First-principles data

When Ta6Mo5Fe (Immm, #71) is calculated with r²SCAN, the electron occupation of the 5d subshell per tantalum atom is 3.9, the Ta 5d-band center vs. EF (occupied states) is -2.22 eV, the electron occupation of the 4d subshell per molybdenum atom is 5.4, the Mo 4d-band center vs. EF (occupied states) is -2.11 eV, the electron occupation of the 3d subshell per iron atom is 6.8 and the Fe 3d-band center vs. EF (occupied states) is -1.94 eV. We ran r²SCAN on Pa(SeO3)2F (C2/c, #15) and found that its electron occupation of the 6d subshell per protactinium atom is 1.6, its DOS-weighted average of E − E_VBM over occupied Pa 6d states is -3.77 eV, its electron occupation of the 5f subshell per protactinium atom is 1.4, its DOS-weighted average of E − E_VBM over occupied Pa 5f states is -2.40 eV, its electron occupation of the 4p subshell per selenium atom is 2.0 and its DOS-weighted average of E − E_VBM over occupied Se 4p states is -4.65 eV.